Calculated properties

[the study of adsorption in HSE06+D4 (starting from r2SCAN's structures)] zinc-blende GeSi (110) surface (#216), slab: large: ΔE_ads(CO) at the HSE06-D4 level = -0.98 eV
[the study of adsorption in HSE06+D4 (starting from r2SCAN's structures)] CuNiVO4 (010) surface (#63): ΔE_ads(CO) at the HSE06-D4 level = -0.75 eV, ΔE_ads(H2O) at the HSE06-D4 level = -0.96 eV, HSE06-D4 relative adsorption energy ΔΔE_ads(CO − H2O) = 0.20 eV
[the study of adsorption in HSE06+D4 (starting from r2SCAN+rVV10's structures)] CuGaGeTe4 (I-4), (001) surface, slab: large: ΔE_ads(CO) at the HSE06-D4 level = -0.23 eV